| crystal | space group | case | method | theoretical VBM–CBM gap [eV] |
|---|---|---|---|---|
| Zn3HgSe4 | P3m1 | lattice fixed to that of HgZn3S4 | TASK | 1.86 |
| SnSr2Se5 | P21212 | using the r2SCAN-rVV10 relaxed structure | HSE06 with spin-orbit coupling | 1.71 |
| BiTe2O5I | Amm2 | - | r²SCANh | 3.19 |
| FeC6N6H4 | P21/c | - | HSE | 6.16 |
| Mg3SeS2 | Immm | - | HSE | 3.22 |
| ScTiN2 | I41/amd | - | r²SCAN | 0.00 |
| Cd2Ru | I4/mcm | - | HISS | 0.00 |
| Li4Y3ScS8 | R-3m | - | HSE | 2.74 |
| NiTiGeSi | Pmn21 | - | HSE | 0.00 |
| Cd3LiKO4 | Cm | - | HSE | 2.04 |
| HgAs2O6 | P-31m | - | HSE | 2.60 |
| Ag4SrSb2 | R-3m | - | HSE | 0.00 |
| LaGaTeO6 | P-31c | - | evGW0 | 6.33 |
| FeCoBi2O6 | P4mm | - | HSE | 2.67 |
| MnMoSc2 | P4mm | - | r²SCAN | 0.00 |
| ZrAl2SrO6 | C2/c | - | r²SCAN | 5.30 |